Calculated properties

Task: estimate the DFT (r2SCAN) result for LaFe2GeN (space group Cmcm).
Answer: nitrogen electric field gradient (Vzz) -0.27 ×10²¹ V/m²

Task: estimate the DFT (r2SCAN) result for YAlTeO6 (space group P-31c).
Answer: formation energy from the elements -2.62 eV atom⁻¹

Task: estimate the DFT (r2SCAN) result for B₄Co₄Er (space group P4₂/nmc).
Answer: largest local spin moment inside an atomic sphere, neglecting 4f moments 0.63 μB and energy difference E_non-AM − EAM between the most stable non-altermagnetic and altermagnetic orders -30 meV per magnetic atom

Task: estimate the DFT (r2SCAN) result for SmRhZn (space group Pnma) (remark: 4f levels left out).
Answer: calculated E_gap 0.00 eV